* 2D heterostructure ZrS₃/WTeSe: r2SCAN+rVV10 with HSE06 band edges conduction band offset of ZrS₃ with respect to WTeSe -0.656 eV
* CrSbS2 [R-3m]: r2SCAN main component V_zz of the EFG tensor at Cr 1.14 ×10²¹ V/m², EFG asymmetry (Cr) 0.00, Cr NQCC (absolute value) 4.12 MHz, highest Cr NQR frequency 2.06 MHz, main component V_zz of the EFG tensor at Sb 27.2 ×10²¹ V/m², EFG asymmetry (Sb) 0.00
* rhombohedral SrCa₂Mg₉ [R3̄m]: r2SCAN (remark: metallic, and in good metals electrons carry most of the heat) ratio of bulk modulus to shear modulus 1.44, longitudinal speed of sound 5.66 km/s, S-wave velocity V_S 3.39 km/s, average sound velocity 3.75 km/s, Debye temperature θ_D 368 K, theoretical minimum κ_L 0.75 W/mK
* trigonal Cs₂LiIrH₆ [P3̄m1]: r2SCAN distance between the nearest iridium and hydrogen atoms 1.68 Å, distance between the nearest lithium and hydrogen atoms 2.04 Å, distance between the nearest cesium and hydrogen atoms 3.18 Å
* MgAlF5·2H2O [Imma]: r2SCAN largest ω_LO among the polar modes 3716 1/cm
* monoclinic ZrWVN₂ [Cc]: PBEsol room-temperature resistivity 49.9 μΩ-cm
* hexagonal PuCl₃ [P6₃/m]: HSE06 optical dielectric constant 3.75, refractive index 1.94, n_max − n_min 0.097, reflectivity below the band gap 0.102, electronic contribution to the polarizability 11.6 Å³ per formula unit
* rhombohedral Ag₃NpCl₈ [R3̄m]: r2SCAN+rVV10 main component V_zz of the EFG tensor at Ag -4.37 ×10²¹ V/m², EFG asymmetry (Ag) 0.43
* Ba4Y2Cu6O13 [Fmmm]: r2SCAN+U magnetization M 0.00 μB per atom
* tetragonal NaLi₂Ti₄O₈ [P4̄m2], wavelength: 555, thickness: 200: r2SCAN a* value 35, b* 20, chroma C* 40, solar absorptance of a flat surface 59 %
* monoclinic Ba₂P₇Cl [P2₁/m]: r2SCAN+rVV10 rms displacement u_rms of Cl along [100] at T = 298 K 0.144 Å, rms displacement of Cl along the b axis at 298 K 0.230 Å, Cl c-axis RMS displacement at 298 K 0.123 Å
* SrPb3Se4 [I4/mmm]: r2SCAN+rVV10 shifted to the HSE06 gap real part of the refractive index at 589 nm with the electric field perpendicular to c 4.88, real part of the refractive index for E ∥ c at 589 nm 4.21
* monoclinic KTe₂I₈ [C2/m]: r2SCAN+rVV10 Te 5s contribution to N(E_F) in states per eV per Te atom 0.013, Te 5p contribution to N(E_F) in states per eV per Te atom 0.21, I 5p contribution to N(E_F) in states per eV per I atom 0.066
* tolovkite (IrSbS), n-type conduction: HSE06 + SOC thermoelectric power at 900 K and a carrier density of 1e+18 cm⁻³ -810 μV K⁻¹, thermoelectric power at 900 K and a carrier density of 1e+19 cm⁻³ -612 μV K⁻¹, thermoelectric power at 900 K and a carrier density of 1e+20 cm⁻³ -414 μV K⁻¹, thermoelectric power at 900 K and a carrier density of 1e+21 cm⁻³ -221 μV K⁻¹
* tetragonal RbMg₄P₂As [P4/mmm]: r2SCAN lowest Γ-point phonon frequency excluding acoustic modes (imaginary reported as negative) 34.68 1/cm
* monoclinic Pb₃(PO₄)₂ [C2/c]: r2SCAN O 2p electron count per atom (filled states) 5.0, band center ε_2p − E_VBM of occupied O states -2.79 eV
* cubic MgTiIrAl [F4̄3m]: r2SCAN splitting of the top two valence bands 0.00 eV
* tetragonal LuNi₂B₂C [I4/mmm]: PBEsol ρλ along the c-axis 9.902 10⁻¹⁶ Ω m²
* SrBiCuOSe2 [P21/m]: HSE06 + SOC intrinsic electron or hole concentration at 900 K 5.7e+16 cm⁻³
* monoclinic Hf₅Zr₂N₂ [C2/m]: r2SCAN density 11.20 g/cm³, decomposition energy ΔE_d (compound minus competing phases) 99 meV per atom, cohesion energy 6.70 eV atom⁻¹, density of states at the Fermi energy 0.86 per eV per atom
* YbPO4 [I41/a], at 300 K: r2SCAN a-axis κ_ph within one 100 nm crystallite 4.9 W/mK, κ_L ∥ b (within one 100 nm grain) 4.9 W/mK, lattice thermal conductivity along the c axis within a single 100 nm grain 3.1 W/mK
* tetragonal SrHfPb₂O₆ [P4mm]: PBEsol calculated band gap E_g 0.96 eV
* monoclinic BaSb₂Se₄ [P2₁/c], Te_Sb center, site 4e at 0.01 0.51 0.36: r2SCAN+rVV10 with HSE06 band edges trap level E_t − E_v (+1/-1) 0.91 eV, trap depth E_c − E_t (+1/-1) 0.74 eV
* cubic CoNiP [F4̄3m]: r2SCAN 400–700 nm absorption cross section per volume of a sphere in water in the small-particle limit 19 μm²/μm³, 700–1350 nm absorption cross section per volume of a sphere in water in the small-particle limit 5.2 μm²/μm³